Calculated properties

AgZn₂InSe₄ (I4̄2m), temperature: 900, bands: hse06, carriers: electrons, doping: 19 by AMSET without the carriers' screening of phonons (r2SCAN's bands fitted to HSE06's, with spin-orbit coupling) -> relative contribution of polar optical phonons to electron scattering in the pure crystal at 900 K 95 %, 1/τ_POP (electrons, pure crystal, 900 K) 95.6 per ps, Seebeck coefficient calculated with AMSET at 900 K and an electron concentration of 10¹⁹ cm⁻³ -188 uV/K